crystal  symmetry  method  result
Ag2Au3In  Pmmn  r2SCAN  cell volume 216.1 Å³; number of formula units Z 2
orthorhombic TiRu2RhAl2  Cmmm  MACE-MPA-0 (machine-learned potential)  cell volume 166.8 Å³; number of formula units Z 2
Bi2O2Te  I4/mmm  r2SCAN  cell volume 203.5 Å³; number of atoms in the cell 10
monoclinic yttrium pentaphosphide (YP5)  P2_1/m  r2SCAN+rVV10  cell volume (12 atoms) 242.5 Å³
monoclinic Pd4GeSi3  Pm  PBEsol  cell volume 118.9 Å³; number of formula units Z 1
orthorhombic Ni8ZnGe2  Immm  r2SCAN  cell volume (Z = 2) 253.2 Å³
trigonal InGa5As6  P31m  GFN1-xTB (tight binding)  cell volume 289.9 Å³; number of atoms in the cell 12; volume per atom 24.15 Å³
monoclinic ordered InSn0.5Ge0.5Te2  P2/m  r2SCAN+rVV10  cell volume (8 atoms) 234.4 Å³
monoclinic Cs2KLa3TeSe5  Cm  r2SCAN  cell volume (Z = 2) 878.7 Å³
monoclinic Ca2NdMg4Ge4  C2/m  r2SCAN  cell volume 990.4 Å³; number of formula units Z 4
cubic Ni7Ge  Fm-3m  PBEsol  cell volume 341.2 Å³; number of atoms in the cell 32
tetragonal PtAl4Pb  P4/mmm  BEEF-vdW  cell volume (6 atoms) 127.6 Å³; volume per atom 21.27 Å³
tetragonal KScBiTaO6  P4mm  PBE  cell volume (Z = 1) 162.0 Å³
monoclinic Al5NAs2PSb  Cm  SevenNet-l3i5 (machine-learned potential)  cell volume (20 atoms) 415.7 Å³; volume per atom 20.78 Å³
orthorhombic ordered CsTa0.5Nb0.5O3  Pmm2  SevenNet-l3i5 (machine-learned potential)  cell volume (10 atoms) 188.4 Å³
CsCl-type nickel monoaluminide  -  HSE03  cell volume 23.54 Å³; number of atoms in the cell 2
Sc4SiC2Sb  P-6m2  r2SCAN  cell volume 137.6 Å³; number of atoms in the cell 8; volume per atom 17.20 Å³
orthorhombic MnAl6  -  PET-OMat-S (machine-learned potential)  cell volume 428.2 Å³; number of formula units Z 4
VGa2  P6/mmm  PBE  cell volume 44.74 Å³; number of formula units Z 1
cubic VMo  Pm-3m  rSCAN  cell volume (Z = 1) 28.56 Å³; volume per atom 14.28 Å³
orthorhombic Eu2Ag2Al  Immm  PBEsol  cell volume 240.6 Å³; number of atoms in the cell 10; volume per atom 24.06 Å³
orthorhombic Sn(SCN)F  Pnma  r2SCAN+rVV10  cell volume (Z = 4) 388.4 Å³
ScAlN2  Cm  LDA  cell volume (8 atoms) 96.17 Å³
orthorhombic titanium orthosilicate (TiSiO4)  Cmmm  AM05  cell volume 109.5 Å³; number of atoms in the cell 12